When TaNb6 (I4/mmm) is calculated with DFT-r2SCAN, the Im ε_inter at ħω = 0.5 eV is 17, the Im ε_inter at ħω = 0.75 eV is 7.4, the Im ε_inter at ħω = 1 eV is 7.8, the Im ε_inter at ħω = 1.25 eV is 10, the Im ε_inter at ħω = 1.5 eV is 12 and the Im ε_inter at ħω = 2 eV is 15. We ran DFT-r2SCAN on Pt2HfMg (P4/mmm) and found that its Im ε_inter at ħω = 0.5 eV is 63, its Im ε_inter at ħω = 0.75 eV is 27, its Im ε_inter at ħω = 1 eV is 15, its Im ε_inter at ħω = 1.25 eV is 12, its Im ε_inter at ħω = 1.5 eV is 11 and its Im ε_inter at ħω = 2 eV is 9.4. We ran DFT-r2SCAN on RhPd2Pt (P4/mmm) and found that its Im ε_inter at ħω = 0.5 eV is 105, its Im ε_inter at ħω = 0.75 eV is 65, its Im ε_inter at ħω = 1 eV is 49, its Im ε_inter at ħω = 1.25 eV is 41, its Im ε_inter at ħω = 1.5 eV is 34 and its Im ε_inter at ħω = 2 eV is 24. When GaAu3Ca4 (Pmm2) is calculated with DFT-r2SCAN, the Im ε_inter at ħω = 0.5 eV is 84, the Im ε_inter at ħω = 0.75 eV is 49, the Im ε_inter at ħω = 1 eV is 27, the Im ε_inter at ħω = 1.25 eV is 16, the Im ε_inter at ħω = 1.5 eV is 12 and the Im ε_inter at ħω = 2 eV is 7.5. We ran DFT-r2SCAN on Al8Ag4Ca (I4/mmm) and found that its Im ε_inter at ħω = 3 eV is 16 and its Im ε_inter at ħω = 5 eV is 3.4. We ran DFT-r2SCAN on In5ZnLa (P4/mmm) and found that its Im ε_inter at ħω = 0.5 eV is 138, its Im ε_inter at ħω = 0.75 eV is 76, its Im ε_inter at ħω = 1 eV is 46, its Im ε_inter at ħω = 1.25 eV is 33, its Im ε_inter at ħω = 1.5 eV is 25 and its Im ε_inter at ħω = 2 eV is 19. When Ga4Sm9 (I4/m) is calculated with DFT-r2SCAN, the Im ε_inter at ħω = 0.5 eV is 61, the Im ε_inter at ħω = 0.75 eV is 32, the Im ε_inter at ħω = 1 eV is 30, the Im ε_inter at ħω = 1.25 eV is 27, the Im ε_inter at ħω = 1.5 eV is 29 and the Im ε_inter at ħω = 2 eV is 22. When Ag5RhY6 (Cmmm) is calculated with DFT-r2SCAN, the Im ε_inter at ħω = 0.5 eV is 70, the Im ε_inter at ħω = 0.75 eV is 37, the Im ε_inter at ħω = 1 eV is 19, the Im ε_inter at ħω = 1.25 eV is 12, the Im ε_inter at ħω = 1.5 eV is 7.4 and the Im ε_inter at ħω = 2 eV is 6.9. We ran DFT-r2SCAN on In4PtRh3 (I4/mmm) and found that its Im ε_inter at ħω = 3 eV is 10 and its Im ε_inter at ħω = 5 eV is 9.0. We ran DFT-r2SCAN on Sc3S4 (I4/mmm) and found that its Im ε_inter at ħω = 3 eV is 4.9 and its Im ε_inter at ħω = 5 eV is 7.8. When Ga5InAg6 (C2/m) is calculated with DFT-r2SCAN, the Im ε_inter at ħω = 0.5 eV is 56, the Im ε_inter at ħω = 0.75 eV is 47, the Im ε_inter at ħω = 1 eV is 37, the Im ε_inter at ħω = 1.25 eV is 32, the Im ε_inter at ħω = 1.5 eV is 26 and the Im ε_inter at ħω = 2 eV is 16. We ran DFT-r2SCAN on Ga3IrSc3Ge2 (P-62m) and found that its Im ε_inter at ħω = 0.5 eV is 23, its Im ε_inter at ħω = 0.75 eV is 6.5, its Im ε_inter at ħω = 1 eV is 7.4, its Im ε_inter at ħω = 1.25 eV is 21, its Im ε_inter at ħω = 1.5 eV is 18 and its Im ε_inter at ħω = 2 eV is 21. When BaNi3P3 (Pm-3n) is calculated with DFT-r2SCAN, the Im ε_inter at ħω = 3 eV is 3.5 and the Im ε_inter at ħω = 5 eV is 8.0. When SnAu2Ba2As (P-6m2) is calculated with DFT-r2SCAN, the Im ε_inter at ħω = 0.5 eV is 8.9, the Im ε_inter at ħω = 0.75 eV is 5.3, the Im ε_inter at ħω = 1 eV is 8.6, the Im ε_inter at ħω = 1.25 eV is 17, the Im ε_inter at ħω = 1.5 eV is 18 and the Im ε_inter at ħω = 2 eV is 11. When RuTh6Te2 (P-62m) is calculated with r²SCAN+rVV10, the Im ε_inter at ħω = 0.5 eV is 125, the Im ε_inter at ħω = 0.75 eV is 80, the Im ε_inter at ħω = 1 eV is 59, the Im ε_inter at ħω = 1.25 eV is 47, the Im ε_inter at ħω = 1.5 eV is 40 and the Im ε_inter at ħω = 2 eV is 20. We ran DFT-r2SCAN on In3IrSr (P2_1/m) and found that its Im ε_inter at ħω = 0.5 eV is 77, its Im ε_inter at ħω = 0.75 eV is 45, its Im ε_inter at ħω = 1 eV is 37, its Im ε_inter at ħω = 1.25 eV is 28, its Im ε_inter at ħω = 1.5 eV is 19 and its Im ε_inter at ħω = 2 eV is 14. When TiTeS (P2_1/m) is calculated with r²SCAN+rVV10, the Im ε_inter at ħω = 3 eV is 6.8 and the Im ε_inter at ħω = 5 eV is 5.1. When IrNb3N (Cmcm) is calculated with DFT-r2SCAN, the Im ε_inter at ħω = 0.5 eV is 101, the Im ε_inter at ħω = 0.75 eV is 61, the Im ε_inter at ħω = 1 eV is 44, the Im ε_inter at ħω = 1.25 eV is 40, the Im ε_inter at ħω = 1.5 eV is 35 and the Im ε_inter at ħω = 2 eV is 27. When Al3Rh2Sr (Cmcm) is calculated with DFT-r2SCAN, the Im ε_inter at ħω = 3 eV is 6.2 and the Im ε_inter at ħω = 5 eV is 6.4. When GaMg4Ca5 (P4/mmm) is calculated with DFT-r2SCAN, the Im ε_inter at ħω = 3 eV is 5.8 and the Im ε_inter at ħω = 5 eV is 2.2. We ran DFT-r2SCAN on SnIn4HgS8 (R3m) and found that its Im ε_inter at ħω = 0.5 eV is 0.91, its Im ε_inter at ħω = 0.75 eV is 1.5, its Im ε_inter at ħω = 1 eV is 1.2, its Im ε_inter at ħω = 1.25 eV is 1.2, its Im ε_inter at ħω = 1.5 eV is 1.6 and its Im ε_inter at ħω = 2 eV is 0.66. When Er5Tl3 (P63/mcm) is calculated with DFT-r2SCAN, the Im ε_inter at ħω = 3 eV is 8.6 and the Im ε_inter at ħω = 5 eV is 10. We ran DFT-r2SCAN on Fe4MnTa5 (P4/mmm) and found that its Im ε_inter at ħω = 3 eV is 23 and its Im ε_inter at ħω = 5 eV is 15. When SnGa5Ca2 (Cmcm) is calculated with DFT-r2SCAN, the Im ε_inter at ħω = 0.5 eV is 58, the Im ε_inter at ħω = 0.75 eV is 39, the Im ε_inter at ħω = 1 eV is 38, the Im ε_inter at ħω = 1.25 eV is 30, the Im ε_inter at ħω = 1.5 eV is 32 and the Im ε_inter at ħω = 2 eV is 29. When Ga2Ag3Mg2 (C2/m) is calculated with DFT-r2SCAN, the Im ε_inter at ħω = 3 eV is 14 and the Im ε_inter at ħω = 5 eV is 3.3. We ran DFT-r2SCAN on Zn7Rh3 (C2/m) and found that its Im ε_inter at ħω = 3 eV is 9.5 and its Im ε_inter at ħω = 5 eV is 8.4. We ran DFT-r2SCAN on SnGaRu2La2 (Cm) and found that its Im ε_inter at ħω = 0.5 eV is 34, its Im ε_inter at ħω = 0.75 eV is 38, its Im ε_inter at ħω = 1 eV is 29, its Im ε_inter at ħω = 1.25 eV is 25, its Im ε_inter at ħω = 1.5 eV is 22 and its Im ε_inter at ħω = 2 eV is 21. We ran DFT-r2SCAN on Ga2VTi3C2 (P3m1) and found that its Im ε_inter at ħω = 0.5 eV is 44, its Im ε_inter at ħω = 0.75 eV is 35, its Im ε_inter at ħω = 1 eV is 28, its Im ε_inter at ħω = 1.25 eV is 22, its Im ε_inter at ħω = 1.5 eV is 24 and its Im ε_inter at ħω = 2 eV is 20. We ran DFT-r2SCAN on ZnCuCa3 (C2/m) and found that its Im ε_inter at ħω = 0.5 eV is 70, its Im ε_inter at ħω = 0.75 eV is 46, its Im ε_inter at ħω = 1 eV is 31, its Im ε_inter at ħω = 1.25 eV is 20, its Im ε_inter at ħω = 1.5 eV is 12 and its Im ε_inter at ħω = 2 eV is 5.4. We ran DFT-r2SCAN on Heusler InPd2Tm and found that its Im ε_inter at ħω = 3 eV is 4.8 and its Im ε_inter at ħω = 5 eV is 8.4. We ran DFT-r2SCAN on Zr4NiBi2 (I4/mcm) and found that its Im ε_inter at ħω = 0.5 eV is 39, its Im ε_inter at ħω = 0.75 eV is 49, its Im ε_inter at ħω = 1 eV is 35, its Im ε_inter at ħω = 1.25 eV is 32, its Im ε_inter at ħω = 1.5 eV is 27 and its Im ε_inter at ħω = 2 eV is 16. When neptunium antimonide (Fm-3m) is calculated with r²SCAN+rVV10, the Im ε_inter at ħω = 3 eV is 11 and the Im ε_inter at ħω = 5 eV is 9.7.